DFT (PBEsol) run on Ba3SrZn2O6 (C2) finished: calculated VBM–CBM gap = 0.89 eV
DFT (PBEsol) run on Zn4InPbSi2As8 (Amm2), +2% strain along [010], no Poisson relaxation finished: calculated VBM–CBM gap = 0.00 eV